At the vdW-DF2 level, AuAgLi3Cl5 in Imm2 shows a unit cell volume of 421.8 Å³ and a number of formula units Z of 2.
At the DFT-PBEsol level, SrAg2In in F-43m shows a unit cell volume of 369.1 Å³ and a number of formula units Z of 4.
At the DFT-r2SCAN level, α-NbBiO4 shows a unit cell volume of 336.0 Å³ and a number of atoms in the cell of 24.
At the MS-PBEl level, MoScCa2O6 in C2/m (remark: doubtful) shows a unit cell volume (Z = 2) of 250.6 Å³.
At the PBE0 level, Magnéli phase V5O9 in P-1 shows a unit cell volume of 283.4 Å³ and a number of atoms in the cell of 28.
According to rVV10, ZrTiPtSe6 in P3m1 has a unit cell volume (Z = 1) of 212.7 Å³.
At the r2SCAN+rVV10 level, Sn2Cu3O5 in P1 shows a unit cell volume of 920.0 Å³ and a number of formula units Z of 8.
At the DFT-PBEsol level, HfPdPb in Pnma shows a unit cell volume of 246.1 Å³ and a number of atoms in the cell of 12.
At the DFT-PBEsol level, Al9In3S14 in Pm shows a unit cell volume of 501.3 Å³ and a number of atoms in the cell of 26.
According to DFT-PBEsol, Sr3CaPd2Ni2As8 in Cm has a unit cell volume of 648.6 Å³ and a number of formula units Z of 2.
According to DFT-HSE06, Ag3TeSe2SF in Cm has a unit cell volume (Z = 2) of 420.1 Å³.
According to r2SCAN+U, WCrO3F in C2 has a unit cell volume (Z = 2) of 134.4 Å³.
According to DFT-PBE, Tl7FeV4Nd in Imm2 has a unit cell volume (Z = 2) of 560.8 Å³ and a volume per atom of 21.57 Å³.
At the BEEF-vdW level, HfCu2SSe2 in C2/m shows a unit cell volume (24 atoms) of 504.2 Å³.
At the PBE+D3 level, HgPbSSe in Pmm2 shows a unit cell volume of 104.1 Å³ and a number of formula units Z of 1.
At the r2SCAN+rVV10 level, alpha-AgSbS2 in C2/c shows a unit cell volume (32 atoms) of 743.0 Å³.
According to DFT-PBE, Heusler InAg2Li has a unit cell volume (16 atoms) of 294.2 Å³ and a volume per atom of 18.38 Å³.
At the DFT (LDA) level, Cd4SSeTe2 in Cm shows a unit cell volume of 458.2 Å³ and a number of formula units Z of 2.
At the DFT-r2SCAN level, TiCuS2 in R3m shows a unit cell volume (hexagonal axes, Z = 3) of 195.7 Å³.
At the DFT (LDA) level, KCs2I3 in P-3m1 shows a unit cell volume (Z = 1) of 282.6 Å³.
At the vdW-DF-C09 level, LaAu5 in F-43m shows a unit cell volume of 471.4 Å³, a number of atoms in the cell of 24 and a volume per atom of 19.64 Å³.
According to revTPSS, BN in F-43m has a unit cell volume (Z = 4) of 47.41 Å³.
At the DFT-r2SCAN level, Mg6ScY in P4/mmm shows a unit cell volume (8 atoms) of 192.3 Å³ and a volume per atom of 24.04 Å³.
According to PET-OMAD-S (machine-learned potential), HfTi3C3Si in R3m has a unit cell volume (hexagonal axes) of 288.7 Å³, a number of formula units Z of 3 and a volume per atom of 12.03 Å³.
According to SevenNet-0 (machine-learned potential), MoReO5 in Cc has a unit cell volume of 340.2 Å³, a number of formula units Z of 4 and a volume per atom of 12.15 Å³.
According to DFT-r2SCAN, P4ON6 in Pnnm has a unit cell volume of 286.9 Å³, a number of atoms in the cell of 22 and a volume per atom of 13.04 Å³.
According to DFT-r2SCAN, GaAu6Sr in R-3m has a unit cell volume (hexagonal axes, 24 atoms) of 526.6 Å³.
According to DFT-r2SCAN, CuRu2Mn6 in I4/mmm has a unit cell volume of 245.2 Å³ and a number of formula units Z of 2.
At the DFT-r2SCAN level, Co2ScSi2 in I4/mmm shows a unit cell volume of 133.9 Å³ and a number of atoms in the cell of 10.
According to DFT-PBEsol, Ti2Ag3Al3 in Pmmm has a unit cell volume (Z = 1) of 128.4 Å³ and a volume per atom of 16.05 Å³.
At the DFT-r2SCAN level, Sr2AgGaF8 in C2/m shows a unit cell volume of 370.8 Å³ and a number of formula units Z of 2.
At the DFT-r2SCAN level, Bi2ZnCaBa in Cmc21 shows a unit cell volume of 667.5 Å³ and a number of atoms in the cell of 20.